r2SCAN gives Sr2NiZnGa2 (space group Ibam) an abs. cross section per particle volume (small sphere in water, 400–700 nm) of 25 μm²/μm³ and an abs. cross section per particle volume (small sphere in water, 700–1350 nm) of 6.4 μm²/μm³.